With r2SCAN, we obtain for SrMg2N2 (P-3m1) a static k value of 15.9.

With r2SCAN, we obtain for β-strontium monoaluminate (P6$_3$) a static k value of 10.1.

With r2SCAN, we obtain for rhombohedral CaMgSe$_2$ (R-3m) a static k value of 13.7.

Calculations on monoclinic BaLaNiNbO$_6$ (P2$_1$/m) with r²SCAN+U, with HSE06's ε∞ yield a static k value of 47.3.